Computed values

[PBEsol] ZrPdNiSi₂ (I4̄m2, No. 119): cell volume (Z = 2) = 144.9 Å³, volume per atom = 14.49 Å³
[r²SCAN] AgBC₄N₄ (P4̄3m, No. 215): cell volume (10 atoms) = 188.8 Å³, volume per atom = 18.88 Å³
[MACE-MPA-0 (machine-learned potential)] GaGeN2 (P63/mmc): cell volume (8 atoms) = 99.20 Å³, volume per atom = 12.40 Å³
[r²SCAN] CaZnSi (P6̄m2, No. 187): cell volume = 64.17 Å³, number of atoms in the cell = 3, volume per atom = 21.39 Å³